First-principles data

With r²SCAN, we obtain for K5Co2O4 (space group P-1) a volume of 20.2 Å³/atom. With r²SCAN, we obtain for La2Rh3AlSi4 (space group P-4m2) a field gradient Vzz (La) of 5.80 ×10²¹ V/m², a field gradient's asymmetry (La) of 0.54, a quadrupole coupling size (La) of 28.9 MHz, a highest NQR line (La) of 6.00 MHz, a field gradient Vzz (Al) of -1.34 ×10²¹ V/m² and a field gradient's asymmetry (Al) of 0.00.